Calculated properties

At the r²SCAN level, CsTmSiS4 (space group No. 19) shows a unit cell volume of 747.3 Å³ and a number of formula units Z of 4.
At the PBEsol level, TaAl (space group No. 141) shows a unit-cell volume of 131.6 Å³ and a number of formula units Z of 4.
According to r²SCAN+rVV10, MgZn7Te8 (space group No. 216) has a volume of the unit cell of 1841 Å³ and a number of formula units Z of 4.
At the r²SCAN+rVV10 level, Ca2Sn (space group Pnma) shows a unit cell volume (12 atoms) of 376.3 Å³.